Calculated properties

r²SCAN gives AsPd2Te [P-6m2, #187] a mean Bader atomic volume of palladium of 17.3 Å³, a mean Bader atomic volume of arsenic of 19.7 Å³ and a mean Bader atomic volume of tellurium of 24.4 Å³.
rSCAN gives BaFeO6S [P312, #149] a maximum local spin moment of 1.794 μ_B.
r2SCAN with spin–orbit coupling predicts that electrons in Ca2Pd2Ge [Fdd2] (remark: The undoped crystal's own electrons and holes change the coefficient by 10 μV/K or more up to 10²¹ per cm³ at 300 K, up to 10²¹ at 600 K and up to 10²¹ at 900 K, and the second set's often at heavier doping and lower temperature too. Those values hang on the overlap, and on giving electrons and holes the same relaxation time. HSE06 gives these bands no gap) has a maximum power factor divided by relaxation time at room temperature of 5.4 ×10¹⁰ W/(m K² s), a maximum power factor divided by relaxation time at 600 K of 9.0 ×10¹⁰ W/(m K² s) and a maximum power factor divided by relaxation time at 900 K of 5.1 ×10¹⁰ W/(m K² s).
r²SCAN gives ordered Hf0.5Zr0.5Ta2 [F-43m, #216] a μ_0M_s of 0.18 T and a spin polarization of the density of states at the Fermi level of -34 %.
r2SCAN with HSE06 band edges predicts that Cl_S in orthorhombic LaS2 (8d site (0.13, 0.57, 0.24), growth conditions most favorable to the defect) has an energy of formation for net charge +1 with the electron chemical potential at the VBM of -0.14 eV and an energy of formation for net charge 0 with the electron chemical potential at the VBM of 1.14 eV.
r²SCAN predicts that AlCu2RhSc4 [R-3m, #166] has an Al-site Vzz of -0.83 ×10²¹ V/m², an Al quadrupolar asymmetry parameter ηQ of 0.00, an unsigned quadrupole coupling constant (QCC) of Al of 2.96 MHz and a position of the highest-frequency peak in the aluminum NQR spectrum of 0.887 MHz.
r2SCAN with spin–orbit coupling predicts that electron carriers in OPSbSr4 [I4mm, #107] has a maximum power factor divided by relaxation time at room temperature of 2.7 ×10¹⁰ W/(m K² s) and a maximum power factor divided by relaxation time at 600 K of 7.2 ×10¹⁰ W/(m K² s).
r2SCAN+rVV10 gives Mg2PbAs2 [P-3m1] a magnetization M of 0.0 μ_B/atom.
r²SCAN predicts that Ba2CdH6O16P4 [P2_1/c, #14] has a B/G of 2.38, a longitudinal speed of sound of 4.95 km s⁻¹, a transverse sound velocity of 2.57 km s⁻¹, a Debye sound velocity vD of 2.87 km s⁻¹, a Debye temperature TD of 378 K and a κph,min of 1.1 W/(m·K).
r2SCAN+rVV10 predicts that Se4TeZr [C2/m, #12] has a density-of-states mass md* for holes of 0.25 m₀, a Nv at room temperature of 3.2e+18 cm⁻³ and an energy separation ΔE to the next valence band of 0.79 eV.
r²SCAN gives TiNiCoAl [F-43m] (remark: doubtful: a missing or small moment may come from starting with too little spin, or none) a lowest Γ-point phonon frequency excluding acoustic modes (imaginary reported as negative) of 160.5 1/cm.
r²SCAN predicts that RuTmZn [Pnma, #62] has a volume of 18 Å3/atom.